[SevenNet-0+D3(BJ) (machine-learned potential)] HfS2Se2Sn (P2/m): conventional cell volume = 138.2 Å³, number of formula units Z = 1
[MACE-MPA-0 (machine-learned potential)] MoIr5 (Cmmm): conventional cell volume = 175.7 Å³, number of atoms in the cell = 12